Zr2Ag3F14 in #2 | r2SCAN | elastic stiffness C24: -5.8 GPa | elastic stiffness C25: -2.3 GPa | elastic stiffness C26: -19.3 GPa | elastic stiffness C34: -13.3 GPa | elastic stiffness C35: -15.7 GPa | elastic stiffness C36: -1.5 GPa
Pt6Si5(001) on TiO2(100) (P42/mnm) | r²SCAN+rVV10 with HSE06 band edges (remark: this method failed a lab check: a barrier's change between two metals on one substrate) | Schottky barrier to the conduction band: 0.469 eV | Schottky barrier to the valence band: 2.91 eV